Computed values

crystal; space group; case; theory; remark; result
BiNbO4(010) slab; #52; outermost layer half a layer of Bi, subsurface O, from the bulk band edges; HSE; -; conduction band minimum below the vacuum level 1.6 eV
Pm-3m Cu3Au(100) on P-1 Nb2Se9(001); -; -; r2SCAN+rVV10 with HSE06 band edges; this method failed a lab check: a barrier's change between two metals on one substrate; "electron injection barrier 0.69 eV; hole injection barrier 0.80 eV"
AgAlMo3Nb3; #146; neutral niobium antisite on the silver site (Nb_Ag), 32-atom cell, from the pure elements; LDA; doubtful: it includes the strain energy of another functional's geometry; formation energy -1.2 eV
IrLiS2; #156; -; r²SCAN; -; orientationally averaged effective hole mass (harmonic average) 0.987 m_0
Zr5TaRu4; P4/mmm; -; r²SCAN; -; "Zr 4d projected DOS at the Fermi level (states/eV per Zr atom) 0.35; Ta 5d projected DOS at the Fermi level (states/eV per Ta atom) 0.81; Ru 4d projected DOS at the Fermi level (states/eV per Ru atom) 0.21"
BaSrMnS3; Cmcm; -; r2SCAN+rVV10; -; theoretical bandgap 1.9 eV
BaPd2Pt; #166; -; r²SCAN; -; cell volume per atom 20 Å3/atom
a-Zr0.6Si0.4O1.45N0.36/4H-SiC; -; -; dielectric-dependent PBE0; a learned potential made the glass; theoretical forbidden gap width of the dielectric 5.406 eV
LaAg3; P63/mmc; -; r²SCAN; -; theoretical bandgap 0.0 eV
TlCuHfS3; Cmcm; -; r²SCAN; -; "EFG V_zz (Tl) -5.36 ×10²¹ V/m²; thallium electric field gradient (EFG) asymmetry parameter 0.42; EFG V_zz (Cu) 0.30 ×10²¹ V/m²; copper electric field gradient (EFG) asymmetry parameter 0.90; magnitude of C_Q(Cu) 1.62 MHz; Cu NQR frequency ν_NQR (highest line) 0.911 MHz"
TcV(111) slab; #221; outermost layer Tc, subsurface V; r²SCAN; -; work function Φ 4.1 eV
lead tellurite; P41; holmium at the lead position; r2SCAN with HSE06 band edges; -; "non-4f unpaired-electron count for net charge +1 0.00; non-4f unpaired-electron count for net charge 0 1; non-4f unpaired-electron count for net charge -1 0.00"
F5GaNa2; #63; -; r²SCAN; -; E_form -3.0 eV per atom
Br6NaPuSc; #163; -; HSE; -; theoretical smallest valence-to-conduction band separation at the same k-point 0.96 eV
AlNTi2 MAX phase; -; at 300 K; r²SCAN; -; "median mean free path of heat carriers 52 nm; median speed of heat-carrying phonons 3.7 km/s; thermal-conductivity-weighted median phonon lifetime 14 ps"
Cl6CrRbV; #149; -; GGA-PBEsol; -; cell volume per atom 27 Å3/atom